LaBiO2Se (P21/m), uniaxially strained by +1.5% along [001] / r²SCAN / calculated smallest direct gap 2.846 eV
LaH2Cl (R-3m) / TASK / calculated smallest direct gap 3.843 eV